DFT results

Compound & Space group & System & Method & Remark & Result \\
\hline
Hf$_{6}$RhBi$_{2}$ & P$\bar{6}$2m & - & DFT (r2SCAN) & - & computed band gap with spin-orbit coupling 0.00 eV \\
ordered ZnS$_{0.25}$Se$_{0.25}$Te$_{0.5}$ & I$\bar{4}$, No. 82 & - & DFT (r2SCAN) & - & volume 24.6 Å³ per atom \\
CsSnI$_{3}$ & Pnma & on the r2SCAN+rVV10 structure & r²SCAN0 & it relaxed far from the starting structure & computed band gap 1.73 eV \\
Ra$_{2}$UO$_{2}$(PO$_{4}$)$_{2}$ & C2/m & - & r²SCAN + spin-orbit coupling & - & valence spin splitting 0.00 meV; valence spin splitting coefficient α 0.00 eV Å; conduction spin splitting 0.00 meV; conduction spin splitting coefficient α 0.00 eV Å \\
Na$_{2}$TlNbO$_{4}$ & I$\bar{4}$2m & -2% biaxial strain in the (001) plane & r²SCAN+D3(BJ) & - & energy relative to the unstrained cell 3.103 meV/atom; mean in-plane stress, positive in tension -1.462 GPa \\
C26H36N2O2 & P-1 & - & hybrid DFT (HSE06) & - & computed band gap 4.64 eV \\
HfSe$_{2}$ & P$\bar{3}$m1 & temperature: 600, bands: hse06, carriers: holes, doping: 19 & AMSET without the carriers' screening of phonons (r²SCAN's bands fitted to HSE06's, with spin-orbit coupling) & - & mobility of holes at 600 K by AMSET 20 cm²/(V s); mobility of holes at 600 K by AMSET along the second-best axis 14 cm²/(V s); share of polar phonons in the pure crystal's scattering of holes at 600 K 95 %; rate at which polar phonons scatter holes in the pure crystal at 600 K 196.3 per ps; mobility with 10¹⁹ holes per cm³ at 600 K by AMSET 18 cm²/(V s); conductivity with 10¹⁹ holes per cm³ at 600 K by AMSET 29 S/cm \\
Zr3CN2 & P-3m1 & - & DFT (r2SCAN) & - & states at the Fermi level 0.30 per eV per atom \\
rhombohedral RbTbSe$_{2}$ (10$\bar{1}$1) with a CuAl2-type iron distannide (100) overlayer & - & - & r²SCAN+rVV10 & this method failed a lab check: work of separation & work of separation 0.89 J/m² \\
Na$_{2}$TlMnF$_{8}$ & C2/m & - & r²SCAN+U & - & mean spins with what they induce (Mn) 4 μB \\
K2NaMgBr5 & Cmc21 & - & r²SCAN+rVV10 & - & nearest neighbours (Mg–Br) 2.51 Å; nearest neighbours (Na–Br) 2.88 Å; nearest neighbours (K–Br) 3.14 Å \\
In$_{4}$Te$_{3}$(120) surface & Pnnm & terminated by a half layer of Te, with In beneath, from the bulk band edges & hybrid DFT (HSE06) & - & surface ionization energy 4.63 eV \\